DFT results

At the r2SCAN+U level, trigonal BaSrFe4O8 (#162) shows a formation energy of -2.17 eV atom⁻¹.

At the r²SCAN level, triclinic Ca2CrN3 (#2) shows a formation energy relative to the convex hull of 0.0 meV atom⁻¹, a cohesion energy of 4.82 eV atom⁻¹ and a density ρ of 3.55 g/cm³.